Computed values

Crystal, Space group, Theory, Mg-projected mean phonon frequency [cm^-1], Ta-projected mean phonon frequency [cm^-1], N-projected mean phonon frequency [cm^-1]
Mg2TaN3, Cmc21, r²SCAN, 314, 186, 550